At the r²SCAN level, Sc3Ru2Si4 (C2/m) shows a colour CIELAB (L*) of 74, a colour CIELAB (a*) of -1, a colour CIELAB (b*) of 0.00 and a colour CIELAB (C*) of 1. At the r²SCAN level, Sc3Zr3RuTe2 (P-62m) shows a colour CIELAB (L*) of 74, a colour CIELAB (a*) of 3, a colour CIELAB (b*) of 5 and a colour CIELAB (C*) of 6. At the r2SCAN+U level, tetragonal strontium chromite shows a colour CIELAB (L*) of 50, a colour CIELAB (a*) of -7, a colour CIELAB (b*) of -2 and a colour CIELAB (C*) of 7. According to r2SCAN+rVV10, Y6Sb5Te (C2/m) has a colour CIELAB (L*) of 69, a colour CIELAB (a*) of -1, a colour CIELAB (b*) of 1 and a colour CIELAB (C*) of 1. According to r²SCAN, NbV2Ir (P42/mmc) has a colour CIELAB (L*) of 85, a colour CIELAB (a*) of -1, a colour CIELAB (b*) of 3 and a colour CIELAB (C*) of 3. According to r²SCAN, Nb4ZnGe (P4/mcc) has a colour CIELAB (L*) of 80, a colour CIELAB (a*) of 0.00, a colour CIELAB (b*) of 3 and a colour CIELAB (C*) of 3. According to r²SCAN, Mg2TiAl5 (I4/mmm) has a colour CIELAB (L*) of 83, a colour CIELAB (a*) of 2, a colour CIELAB (b*) of -1 and a colour CIELAB (C*) of 2. According to r²SCAN, ScZn3 (Cmcm) has a colour CIELAB (L*) of 81, a colour CIELAB (a*) of -1, a colour CIELAB (b*) of 4 and a colour CIELAB (C*) of 4. At the r²SCAN level, Ti2NiRu (P4/mmm) shows a colour CIELAB (L*) of 76, a colour CIELAB (a*) of -1, a colour CIELAB (b*) of -4 and a colour CIELAB (C*) of 4. According to r²SCAN, Sr3YMg4 (P4/mmm) has a colour CIELAB (L*) of 77, a colour CIELAB (a*) of -1, a colour CIELAB (b*) of -2 and a colour CIELAB (C*) of 2. According to r2SCAN+rVV10, BaZnBiF (P4/nmm) has a colour CIELAB (L*) of 72, a colour CIELAB (a*) of -6, a colour CIELAB (b*) of -5 and a colour CIELAB (C*) of 8. According to r²SCAN, Ca5PdZn4 (P4/mmm) has a colour CIELAB (L*) of 78, a colour CIELAB (a*) of 10, a colour CIELAB (b*) of 3 and a colour CIELAB (C*) of 10. According to r²SCAN, TaVFe2 (P4/mmm) has a colour CIELAB (L*) of 77, a colour CIELAB (a*) of 2, a colour CIELAB (b*) of 0.00 and a colour CIELAB (C*) of 2. According to r²SCAN, Zr3TaRu4 (R-3m) has a colour CIELAB (L*) of 76, a colour CIELAB (a*) of 1, a colour CIELAB (b*) of 0.00 and a colour CIELAB (C*) of 1. At the r²SCAN level, SrRh2SnBi (P4/nmm) shows a colour CIELAB (L*) of 77, a colour CIELAB (a*) of -1, a colour CIELAB (b*) of 7 and a colour CIELAB (C*) of 7. At the r²SCAN level, Ba2Au6SnSb (C2/m) shows a colour CIELAB (L*) of 80, a colour CIELAB (a*) of 2, a colour CIELAB (b*) of 3 and a colour CIELAB (C*) of 4.